Within DFT (r2SCAN), Cu3Au-type MnPt3 is found to have a vibrational free energy (50 K) of 25 meV/atom, a vibrational free energy (100 K) of 21 meV/atom, a vibrational free energy (200 K) of -1 meV/atom, a vibrational free energy (298 K) of -34 meV/atom, a vibrational free energy (600 K) of -180 meV/atom and a vibrational free energy (1000 K) of -432 meV/atom.
Within DFT (r2SCAN), KNa2BN2 (space group I4/mmm) is found to have a vibrational free energy (50 K) of 69 meV/atom, a vibrational free energy (100 K) of 66 meV/atom, a vibrational free energy (200 K) of 53 meV/atom, a vibrational free energy (298 K) of 32 meV/atom, a vibrational free energy (600 K) of -69 meV/atom and a vibrational free energy (1000 K) of -258 meV/atom.
Within DFT (r2SCAN), Mg6Ni16As7 (space group Fm-3m) is found to have a vibrational free energy (50 K) of 34 meV/atom, a vibrational free energy (100 K) of 31 meV/atom, a vibrational free energy (200 K) of 15 meV/atom, a vibrational free energy (298 K) of -12 meV/atom, a vibrational free energy (600 K) of -138 meV/atom and a vibrational free energy (1000 K) of -363 meV/atom.
Within DFT (r2SCAN), LaOTeSe2 (space group P4/nmm) is found to have a vibrational free energy (50 K) of 30 meV/atom, a vibrational free energy (100 K) of 25 meV/atom, a vibrational free energy (200 K) of 2 meV/atom, a vibrational free energy (298 K) of -31 meV/atom, a vibrational free energy (600 K) of -174 meV/atom and a vibrational free energy (1000 K) of -424 meV/atom.
SrPdIn2 (space group Cmcm) was studied in DFT (r2SCAN), where its vibrational free energy (50 K) equals 18 meV/atom, its vibrational free energy (100 K) equals 11 meV/atom, its vibrational free energy (200 K) equals -18 meV/atom, its vibrational free energy (298 K) equals -59 meV/atom, its vibrational free energy (600 K) equals -228 meV/atom and its vibrational free energy (1000 K) equals -512 meV/atom.
europium(II) chloride (EuCl2) (space group Pnma) was studied in r2SCAN+rVV10, where its vibrational free energy (50 K) equals 24 meV/atom, its vibrational free energy (100 K) equals 19 meV/atom, its vibrational free energy (200 K) equals -5 meV/atom, its vibrational free energy (298 K) equals -41 meV/atom, its vibrational free energy (600 K) equals -193 meV/atom and its vibrational free energy (1000 K) equals -455 meV/atom.
CsCoScSe3 (space group Cmcm) was studied in r2SCAN+rVV10, where its vibrational free energy (50 K) equals 25 meV/atom, its vibrational free energy (100 K) equals 20 meV/atom, its vibrational free energy (200 K) equals -4 meV/atom, its vibrational free energy (298 K) equals -40 meV/atom, its vibrational free energy (600 K) equals -191 meV/atom and its vibrational free energy (1000 K) equals -451 meV/atom.
stibioclaudetite (SbAsO3) was studied in r2SCAN+rVV10, where its vibrational free energy (50 K) equals 62 meV/atom, its vibrational free energy (100 K) equals 59 meV/atom, its vibrational free energy (200 K) equals 46 meV/atom, its vibrational free energy (298 K) equals 25 meV/atom, its vibrational free energy (600 K) equals -76 meV/atom and its vibrational free energy (1000 K) equals -264 meV/atom.
Within DFT (r2SCAN), TbMoO4F (space group P21/c) is found to have a vibrational free energy (50 K) of 66 meV/atom, a vibrational free energy (100 K) of 64 meV/atom, a vibrational free energy (200 K) of 53 meV/atom, a vibrational free energy (298 K) of 34 meV/atom, a vibrational free energy (600 K) of -60 meV/atom and a vibrational free energy (1000 K) of -240 meV/atom.
Within r2SCAN+rVV10, AlPSe4 (space group I222) is found to have a vibrational free energy (50 K) of 37 meV/atom, a vibrational free energy (100 K) of 31 meV/atom, a vibrational free energy (200 K) of 9 meV/atom, a vibrational free energy (298 K) of -23 meV/atom, a vibrational free energy (600 K) of -162 meV/atom and a vibrational free energy (1000 K) of -404 meV/atom.
Within DFT (r2SCAN), melilite-type Pr2Be2GeO7 is found to have a vibrational free energy (50 K) of 80 meV/atom, a vibrational free energy (100 K) of 79 meV/atom, a vibrational free energy (200 K) of 71 meV/atom, a vibrational free energy (298 K) of 58 meV/atom, a vibrational free energy (600 K) of -18 meV/atom and a vibrational free energy (1000 K) of -171 meV/atom.
Within DFT (r2SCAN), Ni4Pt (space group I4/m) is found to have a vibrational free energy (50 K) of 34 meV/atom, a vibrational free energy (100 K) of 32 meV/atom, a vibrational free energy (200 K) of 16 meV/atom, a vibrational free energy (298 K) of -11 meV/atom, a vibrational free energy (600 K) of -134 meV/atom and a vibrational free energy (1000 K) of -357 meV/atom.
Within DFT (r2SCAN), gamma-lithium beryllium silicate is found to have a vibrational free energy (50 K) of 97 meV/atom, a vibrational free energy (100 K) of 97 meV/atom, a vibrational free energy (200 K) of 93 meV/atom, a vibrational free energy (298 K) of 84 meV/atom, a vibrational free energy (600 K) of 27 meV/atom and a vibrational free energy (1000 K) of -101 meV/atom.
Within DFT (r2SCAN), CaZrN2 (space group R-3m) is found to have a vibrational free energy (50 K) of 62 meV/atom, a vibrational free energy (100 K) of 61 meV/atom, a vibrational free energy (200 K) of 53 meV/atom, a vibrational free energy (298 K) of 38 meV/atom, a vibrational free energy (600 K) of -46 meV/atom and a vibrational free energy (1000 K) of -215 meV/atom.
YScO2Te (space group P21/m) was studied in DFT (r2SCAN), where its vibrational free energy (50 K) equals 51 meV/atom, its vibrational free energy (100 K) equals 48 meV/atom, its vibrational free energy (200 K) equals 35 meV/atom, its vibrational free energy (298 K) equals 13 meV/atom, its vibrational free energy (600 K) equals -93 meV/atom and its vibrational free energy (1000 K) equals -291 meV/atom.
Within DFT (r2SCAN), Ag2AlBSe4 (space group I-4) is found to have a vibrational free energy (50 K) of 36 meV/atom, a vibrational free energy (100 K) of 31 meV/atom, a vibrational free energy (200 K) of 9 meV/atom, a vibrational free energy (298 K) of -22 meV/atom, a vibrational free energy (600 K) of -161 meV/atom and a vibrational free energy (1000 K) of -403 meV/atom.
Within r2SCAN+rVV10, CaC2O4·3H2O (space group P-1) is found to have a vibrational free energy (50 K) of 179 meV/atom, a vibrational free energy (100 K) of 178 meV/atom, a vibrational free energy (200 K) of 171 meV/atom, a vibrational free energy (298 K) of 159 meV/atom, a vibrational free energy (600 K) of 98 meV/atom and a vibrational free energy (1000 K) of -25 meV/atom.
Cu2Al2SeS3 (space group C2) was studied in DFT (r2SCAN), where its vibrational free energy (50 K) equals 43 meV/atom, its vibrational free energy (100 K) equals 40 meV/atom, its vibrational free energy (200 K) equals 25 meV/atom, its vibrational free energy (298 K) equals 0.0 meV/atom, its vibrational free energy (600 K) equals -116 meV/atom and its vibrational free energy (1000 K) equals -328 meV/atom.
Mn4Nb2O9 (space group P-3c1) was studied in r2SCAN+U, where its vibrational free energy (50 K) equals 61 meV/atom, its vibrational free energy (100 K) equals 60 meV/atom, its vibrational free energy (200 K) equals 50 meV/atom, its vibrational free energy (298 K) equals 33 meV/atom, its vibrational free energy (600 K) equals -57 meV/atom and its vibrational free energy (1000 K) equals -233 meV/atom.
Within r2SCAN+rVV10, Ag2GaAlTe4 (space group I-4) is found to have a vibrational free energy (50 K) of 23 meV/atom, a vibrational free energy (100 K) of 15 meV/atom, a vibrational free energy (200 K) of -13 meV/atom, a vibrational free energy (298 K) of -52 meV/atom, a vibrational free energy (600 K) of -216 meV/atom and a vibrational free energy (1000 K) of -494 meV/atom.
Within DFT (r2SCAN), La2Zn6Ge3 (space group P-62m) is found to have a vibrational free energy (50 K) of 24 meV/atom, a vibrational free energy (100 K) of 20 meV/atom, a vibrational free energy (200 K) of -3 meV/atom, a vibrational free energy (298 K) of -38 meV/atom, a vibrational free energy (600 K) of -187 meV/atom and a vibrational free energy (1000 K) of -444 meV/atom.
MnGaGe (space group P4/nmm) was studied in DFT (r2SCAN), where its vibrational free energy (50 K) equals 28 meV/atom, its vibrational free energy (100 K) equals 24 meV/atom, its vibrational free energy (200 K) equals 4 meV/atom, its vibrational free energy (298 K) equals -27 meV/atom, its vibrational free energy (600 K) equals -166 meV/atom and its vibrational free energy (1000 K) equals -410 meV/atom.
Y2SeS2 (space group Immm) was studied in r2SCAN+rVV10, where its vibrational free energy (50 K) equals 33 meV/atom, its vibrational free energy (100 K) equals 29 meV/atom, its vibrational free energy (200 K) equals 11 meV/atom, its vibrational free energy (298 K) equals -18 meV/atom, its vibrational free energy (600 K) equals -150 meV/atom and its vibrational free energy (1000 K) equals -383 meV/atom.
Within DFT (r2SCAN), MgHf3N4 (space group Pm-3m) is found to have a vibrational free energy (50 K) of 65 meV/atom, a vibrational free energy (100 K) of 64 meV/atom, a vibrational free energy (200 K) of 55 meV/atom, a vibrational free energy (298 K) of 38 meV/atom, a vibrational free energy (600 K) of -48 meV/atom and a vibrational free energy (1000 K) of -219 meV/atom.
RbKZn2Sb2 (space group P-3m1) was studied in r2SCAN+rVV10, where its vibrational free energy (50 K) equals 19 meV/atom, its vibrational free energy (100 K) equals 12 meV/atom, its vibrational free energy (200 K) equals -17 meV/atom, its vibrational free energy (298 K) equals -57 meV/atom, its vibrational free energy (600 K) equals -226 meV/atom and its vibrational free energy (1000 K) equals -509 meV/atom.
Within r2SCAN+rVV10, Cd3BeTe4 (space group I-42m) is found to have a vibrational free energy (50 K) of 25 meV/atom, a vibrational free energy (100 K) of 18 meV/atom, a vibrational free energy (200 K) of -10 meV/atom, a vibrational free energy (298 K) of -48 meV/atom, a vibrational free energy (600 K) of -209 meV/atom and a vibrational free energy (1000 K) of -482 meV/atom.
CsAcMo2O8 (space group P-3m1) was studied in DFT (r2SCAN), where its vibrational free energy (50 K) equals 59 meV/atom, its vibrational free energy (100 K) equals 54 meV/atom, its vibrational free energy (200 K) equals 34 meV/atom, its vibrational free energy (298 K) equals 6 meV/atom, its vibrational free energy (600 K) equals -116 meV/atom and its vibrational free energy (1000 K) equals -333 meV/atom.
HfMoP (space group P-62m) was studied in DFT (r2SCAN), where its vibrational free energy (50 K) equals 42 meV/atom, its vibrational free energy (100 K) equals 40 meV/atom, its vibrational free energy (200 K) equals 26 meV/atom, its vibrational free energy (298 K) equals 2 meV/atom, its vibrational free energy (600 K) equals -110 meV/atom and its vibrational free energy (1000 K) equals -318 meV/atom.
Sr3Bi2Se6 (space group R-3m) was studied in r2SCAN+rVV10, where its vibrational free energy (50 K) equals 20 meV/atom, its vibrational free energy (100 K) equals 13 meV/atom, its vibrational free energy (200 K) equals -14 meV/atom, its vibrational free energy (298 K) equals -53 meV/atom, its vibrational free energy (600 K) equals -216 meV/atom and its vibrational free energy (1000 K) equals -493 meV/atom.
Within r2SCAN+rVV10, Rb2TeSe2 (space group Cmc2_1) is found to have a vibrational free energy (50 K) of 15 meV/atom, a vibrational free energy (100 K) of 6 meV/atom, a vibrational free energy (200 K) of -27 meV/atom, a vibrational free energy (298 K) of -72 meV/atom, a vibrational free energy (600 K) of -255 meV/atom and a vibrational free energy (1000 K) of -557 meV/atom.
defect chalcopyrite zinc gallium selenide was studied in DFT (r2SCAN), where its vibrational free energy (50 K) equals 29 meV/atom, its vibrational free energy (100 K) equals 24 meV/atom, its vibrational free energy (200 K) equals 4 meV/atom, its vibrational free energy (298 K) equals -28 meV/atom, its vibrational free energy (600 K) equals -169 meV/atom and its vibrational free energy (1000 K) equals -414 meV/atom.
Within DFT (r2SCAN), titanium tellurite (TiTe3O8) (space group Ia-3) is found to have a vibrational free energy (50 K) of 64 meV/atom, a vibrational free energy (100 K) of 62 meV/atom, a vibrational free energy (200 K) of 51 meV/atom, a vibrational free energy (298 K) of 33 meV/atom, a vibrational free energy (600 K) of -60 meV/atom and a vibrational free energy (1000 K) of -239 meV/atom.